DFT results

[r2SCAN+rVV10] rock-salt CoO (Fm-3m): cell volume (Z = 4) = 74.96 Å³
[HSE06+D3] TiS₃ (titanium trisulfide) (P2₁/m, monoclinic): unit cell volume = 147.6 Å³, number of formula units Z = 2, volume per atom = 18.45 Å³
[r²SCAN] InAl3As2Sb2 (R3m): volume of the unit cell (hexagonal axes) = 660.4 Å³, number of formula units Z = 3
[optB88-vdW] MnP-type tungsten phosphide (Pnma, orthorhombic): volume of the conventional unit cell (Z = 4) = 119.2 Å³
[MACE-MPA-0 (machine-learned potential)] Ta₂C (tantalum hemicarbide) (P3̄1m, trigonal): unit cell volume = 124.9 Å³, number of atoms in the cell = 9
[r²SCAN] WCr (Pm-3m): cell volume V (Z = 1) = 27.30 Å³
[r²SCAN] YSi₂TaSe₈ (I4̄m2, tetragonal): unit-cell volume = 604.7 Å³, number of formula units Z = 2
[PET-OMat-S (machine-learned potential)] In4SiGe3O14 (R-3m): volume of the unit cell (hexagonal axes) = 705.5 Å³, number of formula units Z = 3, volume per atom = 10.69 Å³
[rev-vdW-DF2] GeSe2 (P63/mmc): cell volume (6 atoms) = 131.9 Å³, volume per atom = 21.99 Å³
[GGA-PBEsol] CsH2N (P21/m): unit-cell volume = 137.1 Å³, number of formula units Z = 2
[GGA-PBEsol] LiCuIn₂TeSe₃ (Cm, monoclinic): volume of the conventional unit cell = 418.8 Å³, number of formula units Z = 2
[r2SCAN+U] K2FeF5 (C2/m): unit cell volume (32 atoms) = 476.5 Å³, volume per atom = 14.89 Å³
[r²SCAN] Gd₅Ru₂O₁₂ (C2/m, monoclinic): unit cell volume = 516.4 Å³, number of formula units Z = 2, volume per atom = 13.59 Å³
[r²SCAN] CsAsTe2 (R3m): unit-cell volume (hexagonal axes) = 431.4 Å³, number of formula units Z = 3
[GGA-PBEsol] Co₂AlGe₂ (P3̄m1, trigonal): cell volume V (Z = 1) = 66.03 Å³
[PET-MAD-S 1.6 (machine-learned potential)] Ra₂ZnSO₆ (Fm3̄m, cubic): unit cell volume = 498.5 Å³, number of atoms in the cell = 40, volume per atom = 12.46 Å³